Simulation summary

Crystal & Symmetry & System & Method & Remark & Result \\
\hline
Mg₄Pt₂GaGe & P-6m2, no. 187 & - & r2SCAN & - & logarithmic average phonon frequency ω_log in r2SCAN 14.3 meV; λ_ep⟨(ħω)²⟩ with the r²SCAN functional 76 meV² \\
CaTi₂O₅ & Pbam, no. 55 & evaluated at temperature T = 600 K & r2SCAN & - & 100 × F_cubic/F_harmonic at classical thermal displacements 21; percent of heat-carrying phonon scattering due to four-phonon processes 17; 100 × κ_C/(κ_P + κ_C) 50 \\
Rb₂SeO₃ & P321, no. 150 & - & r2SCAN & - & m_e* (∥ ab) 1.5 mₑ; c-axis electron effective mass 2.2 mₑ \\
CdPd₂(PO₄)₂ & Fddd, no. 70 & - & r2SCAN shifted to the HSE06 gap & - & calculated energy difference ΔE (absorption onset minus band gap) 0.43 eV; optical absorption edge at 10 μm⁻¹ (direct transitions only) 4.01 eV; α_dir(589 nm) 0.00 per μm; ideal PCE at 0.5 μm absorber thickness (direct transitions only) 3.8 % \\
La₂FeC & Immm, no. 71 & - & r2SCAN+rVV10 & - & net magnetization 0.00 Bohr magnetons per atom \\
TlPt₂Se₃ & P-3m1, no. 164 & - & r2SCAN & - & pressure coefficient of the highest-frequency mode 2.0 cm-1/GPa; −d ln ω_max/d ln V 0.20; minimum phonon Gruneisen parameter with a low-frequency cutoff of 50 cm-1 0.0; K 22 GPa \\
Sc2MgAl9 & P4/mmm & - & r2SCAN & - & absorption cross section per particle volume (C_abs/V) for a small sphere immersed in water, 400 to 700 nm 8.3 μm²/μm³; absorption cross section per particle volume (C_abs/V) for a small sphere immersed in water, 700 to 1350 nm 3.6 μm²/μm³ \\
Pr₄MgCo & F-43m, no. 216 & - & r2SCAN & metallic, and in good metals electrons carry most of the heat & Pugh ratio (K/G) 2.31; P-wave velocity V_P 3.15 km s⁻¹; S-wave velocity V_S 1.65 km s⁻¹; average sound speed v_avg 1.85 km s⁻¹; Debye temperature (Θ_D) 178 K; κ_ph,min 0.38 W/(m K) \\